crystal & symmetry & system & theory & remark & highest zone-center phonon [cm⁻¹] \\
\hline
NiGeTaO6 & P42nm & - & r²SCAN+U & without LO-TO splitting & 843 \\
Sr2LuPO6 & Fm-3m & started as R-3 & r2SCAN & without LO-TO splitting & 845 \\
tetragonal Sr$_2$CuNiO$_3$Se & P4/nmm, tetragonal & - & MACE-MPA-0 (machine-learned potential) & without LO-TO splitting & 500 \\
trigonal KAsTeO$_6$ & P312, trigonal & - & HSE06 & without LO-TO splitting & 743 \\
trigonal CaPdAsO$_6$ & P312, trigonal & - & r2SCAN & without LO-TO splitting & 689 \\
monoclinic In$_2$GeSe$_4$ & C2/m, monoclinic & - & r²SCAN+rVV10 & has imaginary modes; without LO-TO splitting & 198 \\
tetragonal GaNbO$_4$ & I$\bar{4}$, tetragonal & - & r²SCAN+rVV10 & without LO-TO splitting & 1011 \\
tetra-auricupride (AuCu) & - & - & LDA & without LO-TO splitting & 213 \\
trigonal Hf$_2$SnS$_4$Se$_2$ & P$\bar{3}$m1, trigonal & [0001]–[1$\bar{1}$00] shear strain: +1.8% & r²SCAN+D3(BJ) & without LO-TO splitting & 325 \\
tetragonal Au$_4$BP & P4/mmm, tetragonal & - & SevenNet-l3i5 (machine-learned potential) & without LO-TO splitting & 379 \\
Mg5S2Te3 & I-4m2 & - & PBEsol & without LO-TO splitting & 331 \\
orthorhombic HfAl$_5$ & Cmmm, orthorhombic & uniaxial strain ∥ [001]: +2% & PET-OMat-S (machine-learned potential) & without LO-TO splitting & 292 \\